Simulation summary

DFT-r2SCAN gives Rb2Be2Si6O15 in Cmc21, no. 36 an energy above the convex hull of 3 meV per atom, a cohesive energy Ec of 6.13 eV atom⁻¹ and a crystal density of 2.94 g/cm3. r²SCAN+rVV10 with HSE06 band edges predicts that S vacancy in Cs3AsS4 in Pnma (site 4c at 0.21 0.25 0.75, in the growth that favours it most) (remark: further charges may be stable; From another starting structure this defect rearranged the whole cell, so a lower form exists, its energies are upper limits, and its levels may be wrong) has a defect formation energy at mid-gap of 0.18 eV. r²SCAN+rVV10 gives a SiC (110) [F-43m]/cubic SrTiO3 (110) stack a separation work of 2.33 J/m², a minimum atom–atom distance between film and substrate of 1.70 Å and an interfacial dipole energy of 2.13 eV. r²SCAN+rVV10 gives ScSe3 in Cmcm, no. 63 an unscreened intraband plasma energy of 6.92 eV, a minimum unscreened ħω_p over polarizations of 0.48 eV, an energy of the lowest-lying plasmon of 19.48 eV, a negative of the ratio of the real to the imaginary part of the permittivity at 633 nm of 1.6 and a total solar absorptance of an opaque surface of 39 %. DFT-HSE06 gives In3GaN4 in Cm, no. 8 a calculated band-gap energy of 1.04 eV. DFT-r2SCAN predicts that Nd2Zn17 in R-3m, no. 166 has a number of electrons in occupied 5d states per Nd atom of 3.3, a barycentre of the filled part of the Nd 5d band referenced to the Fermi energy of -2.07 eV, a number of electrons in occupied 3d states per Zn atom of 10 and a barycentre of the filled part of the Zn 3d band referenced to the Fermi energy of -7.70 eV. DFT-r2SCAN predicts that AcPd3Au2 in P6/mmm, no. 191 has a ratio of absorption cross-section to particle volume for a small sphere suspended in water at wavelengths of 400 to 700 nm of 17 μm²/μm³ and a ratio of absorption cross-section to particle volume for a small sphere suspended in water at wavelengths of 700 to 1350 nm of 4.2 μm²/μm³. DFT-r2SCAN gives LaPt2Zn3 in P6/mmm a bulk modulus B0 of 123 GPa. r²SCAN+rVV10 gives B2S2O9 in C2, no. 5 a C46 of -11.9 GPa. r²SCAN + spin-orbit coupling predicts that MnFeRhGa in P-4m2, no. 115 has a magnetocrystalline anisotropy K of -1.07 MJ/m³, a MCA energy of -0.18 meV per magnetic atom and a spin magnetization μ₀M of 0.48 T. r²SCAN+rVV10 predicts that I4/m Ti5Te4(110) on P2/c InTaO4(010) has a minimum atom–atom distance between film and substrate of 2.01 Å and an interfacial dipole energy of -0.06 eV. DFT-r2SCAN gives SrMg5P4 in P-3m1 a r2SCAN band gap without spin-orbit coupling of 1.61 eV.